Calculated properties

1. CaAu11In (space group C2/m, no. 12): r²SCAN energy above hull (E_hull) 35 meV per atom, cohesive energy Ec 3.46 eV/atom, N(EF) 0.28 per eV per atom, band value of the electronic specific heat coefficient 8.6 mJ/(mol K²), theoretical density 15.25 g cm⁻³, E_form (SOC) -0.216 eV/atom
2. SrLaPd (space group Cmcm): r2SCAN+rVV10 energy above hull (E_hull) 44 meV per atom, cohesive energy Ec 4.04 eV/atom, N(EF) 0.91 per eV per atom, band value of the electronic specific heat coefficient 6.45 mJ/(mol K²), theoretical density 5.34 g cm⁻³
3. TiW2Al6 (space group C222), at 12 GPa: PBEsol+DMFT Sommerfeld parameter γ 19.485 mJ/(mol K²)
4. FeIr3 (space group Cmmm, no. 65): r²SCAN energy above hull (E_hull) 7 meV per atom, cohesive energy Ec 6.62 eV/atom, N(EF) 0.80 per eV per atom, band value of the electronic specific heat coefficient 7.52 mJ/(mol K²), theoretical density 19 g cm⁻³, E_form (SOC) -0.111 eV/atom; vs experiment: FeIr3 (chengdeite, Pm-3m): density 19.3 g/cm³ (X-ray density)
5. Y2ScPt2 (space group P4/mbm): r²SCAN energy above hull (E_hull) 56 meV per atom, cohesive energy Ec 5.84 eV/atom, N(EF) 0.57 per eV per atom, band value of the electronic specific heat coefficient 6.75 mJ/(mol K²), theoretical density 9.05 g cm⁻³, E_form (SOC) -1.103 eV/atom
6. L10 CoPt (space group P4/mmm, no. 123): r²SCAN energy above hull (E_hull) 3 meV per atom, cohesive energy Ec 5.34 eV/atom, N(EF) 0.70 per eV per atom, band value of the electronic specific heat coefficient 3.32 mJ/(mol K²), theoretical density 15.79 g cm⁻³, E_form (SOC) -0.126 eV/atom; vs experiment: CoPt (phase not stated): density 15.7 g/cm³ (X-ray density)
7. Zr4Ru7Si6 (space group Im-3m): r²SCAN energy above hull (E_hull) 46 meV per atom, cohesive energy Ec 6.41 eV/atom, N(EF) 0.51 per eV per atom, band value of the electronic specific heat coefficient 20.4 mJ/(mol K²), theoretical density 7.97 g cm⁻³
8. CoNi5Cu2 (space group I4/mmm, no. 139): r²SCAN energy above hull (E_hull) 35 meV per atom, cohesive energy Ec 4.44 eV/atom, N(EF) 0.61 per eV per atom, band value of the electronic specific heat coefficient 11.44 mJ/(mol K²), theoretical density 9.23 g cm⁻³
9. ScAuSi (space group F-43m): r2SCAN, harmonic ratio of upper to lower edge energy of the lowest-energy phonon gap with the r2SCAN meta-GGA (taken as 1 if gapless) 1.73, DFT-r2SCAN zero point energy 37.1 meV per atom, entropy of lattice vibrations at 298 K at the r2SCAN level 91.5 J/(mol K)
10. Mo2N (dimolybdenum nitride) (space group R-3m, no. 166), pressure: 8 GPa: PBEsol+DMFT Sommerfeld parameter γ 4.671 mJ/(mol K²)
11. Ta2WSeS5 (space group Cm, no. 8): r2SCAN+rVV10 energy above hull (E_hull) 21 meV per atom, cohesive energy Ec 5.84 eV/atom, N(EF) 0.52 per eV per atom, band value of the electronic specific heat coefficient 10.98 mJ/(mol K²), theoretical density 7.46 g cm⁻³, E_form (SOC) -1.043 eV/atom
12. CaRuAs2 (space group P4/nmm, no. 129): r²SCAN energy above hull (E_hull) 76 meV per atom, cohesive energy Ec 4.30 eV/atom, N(EF) 0.37 per eV per atom, band value of the electronic specific heat coefficient 3.52 mJ/(mol K²), theoretical density 5.92 g cm⁻³